monoclinic CuAg2In2 (C2/c) was studied in r2SCAN, where its energy above hull equals 81 meV/atom, its cohesive energy equals 2.87 eV/atom, its states at Fermi level equals 0.22 per eV per atom, its unenhanced Sommerfeld coefficient equals 2.60 mJ/(mol K²) and its density equals 9.04 g/cm³.
Within r2SCAN, cubic inverse Heusler Mn2RhGa is found to have an energy above hull of 4 meV/atom, a cohesive energy of 4.11 eV/atom, a states at Fermi level of 0.55 per eV per atom, an unenhanced Sommerfeld coefficient of 5.16 mJ/(mol K²) and a density of 8.43 g/cm³.
Within r2SCAN, trigonal PdPtSb2 (P-3m1) is found to have an energy above hull of 39 meV/atom, a cohesive energy of 4.16 eV/atom, a states at Fermi level of 0.47 per eV per atom, an unenhanced Sommerfeld coefficient of 4.40 mJ/(mol K²), a density of 10.88 g/cm³ and a formation energy with spin-orbit coupling of -0.428 eV/atom.
Within r2SCAN, tetragonal Dy2AlGe2 (P4/mbm) is found to have an energy above hull of 18 meV/atom, a states at Fermi level of 0.32 per eV per atom, an unenhanced Sommerfeld coefficient of 3.80 mJ/(mol K²) and a density of 7.93 g/cm³.